CuMn(SeO4)2 (C2/m); r²SCAN+U; energy above the convex hull: 142 meV/atom; mass density: 4.35 g cm⁻³
CaZn2F6 (P-31m, #162); r2SCAN meta-GGA; energy above the convex hull: 17 meV/atom; cohesive energy per atom: 4.27 eV atom⁻¹; mass density: 4.06 g cm⁻³
PbLuCuS3 (Cmcm); r2SCAN meta-GGA; energy above the convex hull: 0.0 meV/atom; cohesive energy per atom: 4.59 eV atom⁻¹; mass density: 7.15 g cm⁻³; DFT+SOC formation energy: -1.225 eV atom⁻¹ [expt.: PbLuCuS3 (phase not stated): density = 7.124 g/cm³ (orthorhombic, calculated from X-ray cell)]
C12H11BrN2O2 (P-1, #2); r²SCAN+rVV10; energy above the convex hull: 272 meV/atom; cohesive energy per atom: 4.96 eV atom⁻¹; mass density: 1.71 g cm⁻³
PbMgCdBr6 (P-31c, #163); r²SCAN+rVV10; energy above the convex hull: 38 meV/atom; cohesive energy per atom: 2.92 eV atom⁻¹; mass density: 5.02 g cm⁻³; DFT+SOC formation energy: -1.199 eV atom⁻¹
Mg2ZnSnF8 (Cmmm, #65); r2SCAN meta-GGA; energy above the convex hull: 103 meV/atom; cohesive energy per atom: 4.33 eV atom⁻¹; mass density: 4.13 g cm⁻³; DFT+SOC formation energy: -3.061 eV atom⁻¹
ordered CuIn0.5Al0.5Te2 (I-42m, #121); r²SCAN+rVV10; energy above the convex hull: 3 meV/atom; cohesive energy per atom: 3.45 eV atom⁻¹; mass density: 5.70 g cm⁻³; DFT+SOC formation energy: -0.353 eV atom⁻¹
Rb2TeBr2Cl4 (I4/m, #87); r²SCAN+rVV10; energy above the convex hull: 3 meV/atom; cohesive energy per atom: 2.81 eV atom⁻¹; mass density: 3.58 g cm⁻³; DFT+SOC formation energy: -1.425 eV atom⁻¹
SrIn2CrF8 (P-1, #2); r²SCAN+U; energy above the convex hull: 79 meV/atom; mass density: 4.79 g cm⁻³
Na5AmTaP4 (Cc, #9); r2SCAN meta-GGA; energy above the convex hull: 19 meV/atom; cohesive energy per atom: 3.40 eV atom⁻¹; mass density: 4.11 g cm⁻³; DFT+SOC formation energy: -0.748 eV atom⁻¹
KSm2Sb3Se8 (Pnma, #62); r²SCAN+rVV10 (remark: 4f levels left out); energy above the convex hull: 0.0 meV/atom; mass density: 5.85 g cm⁻³; DFT+SOC formation energy: -1.141 eV atom⁻¹
GdBO3 (C2/c, #15); r2SCAN meta-GGA; energy above the convex hull: 0.0 meV/atom; cohesive energy per atom: 7.06 eV atom⁻¹; mass density: 6.34 g cm⁻³
LaY3O6 (Ia-3, #206); r2SCAN meta-GGA; energy above the convex hull: 26 meV/atom; cohesive energy per atom: 7.13 eV atom⁻¹; mass density: 5.29 g cm⁻³
FrRaNbS4 (P21/m, #11); r²SCAN+rVV10; energy above the convex hull: 0.0 meV/atom; mass density: 4.82 g cm⁻³; DFT+SOC formation energy: -1.659 eV atom⁻¹